Calculated properties

ZrSnS$_{4}$ (space group No. 12)
functional: PET-OMAD-S+D3(BJ) (machine-learned potential)
volume: 21 Å³ per atom

TiNb (space group No. 25)
functional: PBEsol
volume: 17 Å³ per atom